First-principles data

Formula & Space group & Method & Result \\
\hline
SnGeS4 & P-421m, no. 113 & r²SCAN & volume of the unit cell 262.3 Å³; number of formula units Z 2 \\
La6InPbGe & P-6, no. 174 & PBEsol & unit cell volume 278.5 Å³; number of formula units Z 1 \\
Ga5Al3Sb7As & Pm, no. 6 & HSE06 & unit-cell volume (16 atoms) 452.9 Å³; volume per atom 28.31 Å³ \\
In5Ga2N7 & R3m, no. 160 & PBEsol & cell volume V (hexagonal axes) 601.4 Å³; number of formula units Z 3 \\
Au2AlSn & P-6m2 & PW91 & cell volume 85.24 Å³; number of atoms in the cell 4 \\
ScAsTe & Pnma, no. 62 & r2SCAN+rVV10 & volume of the conventional unit cell 266.4 Å³; number of atoms in the cell 12 \\
Fr2NaLaCl6 & Fm-3m & r2SCAN+rVV10 & unit cell volume (40 atoms) 1310 Å³; volume per atom 32.76 Å³ \\
TiSn3Ge4O12 & P-1, no. 2 & r²SCAN & unit cell volume 608.8 Å³; number of atoms in the cell 40 \\
AgSnBi & I4mm, no. 107 & PET-OMAD-S (machine-learned potential) & cell volume V (6 atoms) 145.0 Å³ \\
KPd2H & Fd-3m, no. 227 & MACE-MPA-0 (machine-learned potential) & cell volume (32 atoms) 567.5 Å³ \\
LiCu3SeS & P21 & r²SCAN & unit cell volume (Z = 2) 221.9 Å³; volume per atom 18.49 Å³ \\
Gd2ZrN3 & P-3m1, no. 164 & r²SCAN & unit cell volume (Z = 1) 84.24 Å³; volume per atom 14.04 Å³ \\
PbFeO3 & Pnma, no. 62 & r2SCAN+U & volume of the conventional unit cell 238.2 Å³; number of atoms in the cell 20 \\
CrGe2 & P6222, no. 180 & HSE06 & unit cell volume (Z = 3) 120.2 Å³ \\
AgCuAl2Te4 & I-4, no. 82 & HSEsol & cell volume 452.0 Å³; number of formula units Z 2; volume per atom 28.25 Å³ \\
LiEu2Hg & P4/mmm, no. 123 & r2SCAN+rVV10 & conventional cell volume (4 atoms) 118.6 Å³ \\